Computed values

## PoAlGaTe4 (space group I-4)
GGA-PBEsol results
remark: doubtful
harmonic average of the effective mass of holes over crystal directions: 0.881 m0